DFT results

According to GGA-PBEsol, yttrium palladium silicide (YPd2Si2) (I4/mmm, tetragonal) has a G of 59 GPa and an E of 155 GPa.

At the r²SCAN level, intermetallic La2MgGa4Al3 (P-4m2, tetragonal) shows a G of 39.5 GPa, an E of 99.8 GPa, a Poisson's ratio σ of 0.26, a ρ_calc of 5.22 g/cm^3, a bulk modulus of 70.2 GPa and a universal anisotropy factor AU of 0.39.